Simulation summary

Mg2Sn3O8 (C2/m) by DFT (r2SCAN) → heat capacity Cv at 50 K 27 J/(mol K), heat capacity Cv at 100 K 83 J/(mol K), heat capacity Cv at 200 K 186 J/(mol K), heat capacity Cv at 298 K 243 J/(mol K), heat capacity Cv at 600 K 299 J/(mol K), heat capacity Cv at 1000 K 315 J/(mol K)
Mg3N2 (Ia-3) by DFT (r2SCAN) → heat capacity Cv at 50 K 4.0 J/(mol K), heat capacity Cv at 100 K 24.0 J/(mol K), heat capacity Cv at 200 K 68.0 J/(mol K), heat capacity Cv at 298 K 92.0 J/(mol K), heat capacity Cv at 600 K 115.0 J/(mol K), heat capacity Cv at 1000 K 121.0 J/(mol K); vs experiment: heat capacity 25 cal/(mol K) (298.15 K)
Co2Ge (Pnma) by DFT (r2SCAN) → heat capacity Cv at 50 K 14.4 J/(mol K), heat capacity Cv at 100 K 40.8 J/(mol K), heat capacity Cv at 200 K 62.7 J/(mol K), heat capacity Cv at 298 K 69.0 J/(mol K), heat capacity Cv at 600 K 73.2 J/(mol K), heat capacity Cv at 1000 K 74.4 J/(mol K)
LiCrMo2O8 (P-1) by r2SCAN+U → heat capacity Cv at 50 K 35 J/(mol K), heat capacity Cv at 100 K 94 J/(mol K), heat capacity Cv at 200 K 175 J/(mol K), heat capacity Cv at 298 K 218 J/(mol K), heat capacity Cv at 600 K 270 J/(mol K), heat capacity Cv at 1000 K 288 J/(mol K)
Nb4O5 (P4_2/nmc) by DFT (r2SCAN) → heat capacity Cv at 50 K 13.5 J/(mol K), heat capacity Cv at 100 K 58.5 J/(mol K), heat capacity Cv at 200 K 134.1 J/(mol K), heat capacity Cv at 298 K 172.8 J/(mol K), heat capacity Cv at 600 K 208.8 J/(mol K), heat capacity Cv at 1000 K 218.7 J/(mol K)
CoTeSe2 (P2_1/m) by r2SCAN+rVV10 → heat capacity Cv at 50 K 34.8 J/(mol K), heat capacity Cv at 100 K 67.2 J/(mol K), heat capacity Cv at 200 K 89.2 J/(mol K), heat capacity Cv at 298 K 94.8 J/(mol K), heat capacity Cv at 600 K 98.4 J/(mol K), heat capacity Cv at 1000 K 99.2 J/(mol K)
BiZrTaO6 (P-31c) by DFT (r2SCAN) → heat capacity Cv at 50 K 40.5 J/(mol K), heat capacity Cv at 100 K 81.0 J/(mol K), heat capacity Cv at 200 K 143.1 J/(mol K), heat capacity Cv at 298 K 176.4 J/(mol K), heat capacity Cv at 600 K 209.7 J/(mol K), heat capacity Cv at 1000 K 218.7 J/(mol K)
SrRhRuO6 (P312) by DFT (r2SCAN) → heat capacity Cv at 50 K 30.6 J/(mol K), heat capacity Cv at 100 K 71.1 J/(mol K), heat capacity Cv at 200 K 135.0 J/(mol K), heat capacity Cv at 298 K 171.9 J/(mol K), heat capacity Cv at 600 K 208.8 J/(mol K), heat capacity Cv at 1000 K 218.7 J/(mol K)